Calculated properties

1. YInO3 (yttrium indium oxide) (P63/mmc): DFT (r2SCAN) mean electron effective mass 0.37 electron masses
2. ZnScCrO4 (Imma): r²SCAN+U mean electron effective mass 1.20 electron masses
3. SrMnPuO6 (P-31c): DFT (r2SCAN) mean electron effective mass 23.00 electron masses
4. C6H12N2PdS4 (P-1), at 4.5 GPa: rev-vdW-DF2 (remark: doubtful) mean electron effective mass 2.23 electron masses
5. Sc6SiC2I6 (C2/m): r²SCAN+D3(BJ) (remark: doubtful) mean electron effective mass 0.57 electron masses
6. BeSnF4 (P21/m): r²SCAN+rVV10 mean electron effective mass 1.00 electron masses
7. SrPbHf2O6 (Pmma), Pmma order with 67% unlike pairs: DFT (r2SCAN) (remark: doubtful: two programs disagree under PBEsol) mean electron effective mass 1.01 electron masses
8. InAlTe3 (Cmc21): r²SCAN+D3(BJ)-ATM mean electron effective mass 0.52 electron masses
9. GaBP2 (R3m): DFT (LDA) (remark: doubtful: the gap is so narrow that the bands may be inverted) mean electron effective mass 0.31 electron masses
10. CdAl4SbAs3Se (Pm), +2.25% biaxial strain in the (100) plane: hybrid DFT (HSE06) mean electron effective mass 0.12 electron masses
11. LuSbO3 (R3m): GAM mean electron effective mass 0.67 electron masses
12. Sr2CrO3Br (P4/nmm): r²SCAN+U+rVV10 mean electron effective mass 3.70 electron masses
13. Ca2SiS4 (calcium thiosilicate) (Fddd): DFT (r2SCAN) mean electron effective mass 0.71 electron masses
14. Cd2GeSiN4 (I-4): DFT (r2SCAN) mean electron effective mass 0.22 electron masses
15. RbHSe (rubidium hydrogen selenide) (P21/m): rSCAN mean electron effective mass 0.36 electron masses
16. LiAgAl2Se4 (I-4): MGGAC mean electron effective mass 0.26 electron masses
17. NaUO2(BO3) (Pbcm): DFT (r2SCAN) mean electron effective mass 25.00 electron masses
18. Sc4GaAlN6 (Amm2): DFT-PBEsol mean electron effective mass 0.28 electron masses
19. K2MoO4 (potassium molybdate) (C2/m): DFT (r2SCAN) mean electron effective mass 3.50 electron masses
20. Li3AgH4S4 (P2): HSEsol mean electron effective mass 0.43 electron masses
21. LiAcCd2O4 (Cmcm): DFT (r2SCAN) mean electron effective mass 0.28 electron masses
22. NaLiF2 (R-3m): DFT (r2SCAN) mean electron effective mass 0.69 electron masses
23. In4Al3GaS6Se2, 2D form: DFT (LDA) mean electron effective mass 0.25 electron masses
24. KSbBr4 (C2/m): rev-vdW-DF2 (remark: doubtful) mean electron effective mass 0.70 electron masses